Calculated properties

Formula  Space group  System  Theory  Result
ZnIn2Se3S  P1  at 300 K  r2SCAN+rVV10  median phonon mean free path for heat conduction 82 nm; median speed of heat-carrying phonons 1.9 km/s; κ-weighted median phonon relaxation time 37 ps
TiV2B4  Immm  -  DFT (r2SCAN)  ρλ along the worst axis 27.3 ×10⁻¹⁶ Ω m²
hilgardite-type Ba$_{2}$B$_{5}$O$_{9}$Cl  -  -  DFT (r2SCAN)  Cl 3p orbital occupancy per atom 5.8; mean energy of the filled chlorine 3p states measured from the valence band edge -1.41 eV
Mg$_{2}$PH  R$\bar{3}$m  -  HSE12  calculated minimum vertical band gap 3.857 eV
SrAu$_{2}$Te$_{2}$  I4$_{1}$/amd  -  r2SCAN+rVV10  hole effective mass in the ab plane 0.57 m_0; effective hole mass along the crystallographic c axis 0.61 m_0
BaSrCa2Si2  Pmn21  -  SevenNet-l3i5+D3(BJ) (machine-learned potential)  lowest ω$_{opt}$(Γ) (< 0 if imaginary) 50.97 cm^-1
MgGa$_{2}$SnAs$_{4}$  I$\bar{4}$2m  conduction electrons  r2SCAN + SOC  maximum S²σ/τ at 300 K 3.8 ×10¹⁰ W/(m K² s); maximum S²σ/τ at 600 K 14 ×10¹⁰ W/(m K² s); maximum S²σ/τ at 900 K 32 ×10¹⁰ W/(m K² s)
Mg$_{2}$ScNbO$_{6}$  R3  -  DFT (r2SCAN)  O c-axis RMS displacement at 298 K 0.076 angstrom; r.m.s. amplitude of thermal vibration of O transverse to the c-axis at T = 298 K 0.071 angstrom
CrF$_{5}$  Pbcm  -  r2SCAN+U+rVV10  RMS atomic displacement (Cr, a axis, 298 K) 0.140 angstrom; rms displacement u$_{rms}$ of Cr along [010] at T = 298 K 0.126 angstrom; Cr c-axis RMS displacement at 298 K 0.117 angstrom; RMS atomic displacement (F, a axis, 298 K) 0.178 angstrom; rms displacement u$_{rms}$ of F along [010] at T = 298 K 0.173 angstrom; F c-axis RMS displacement at 298 K 0.152 angstrom
MgZr12Al3  P4/mmm  -  DFT (r2SCAN)  K$_{0}$ 97 GPa
α-NaFeO2-type potassium bismuth sulfide (11$\bar{2}$0) on top of α-GaF$_{3}$ (10$\bar{1}$4)  -  -  r2SCAN+rVV10  work of separation W$_{sep}$ 0.925 J/m2; minimum distance across the interface d$_{min}$ 2.30 angstrom; potential step due to the interface dipole -3.33 eV
IrO$_{3}$  R$\bar{3}$c  -  DFT (r2SCAN)  calculated energy band gap 0.00 eV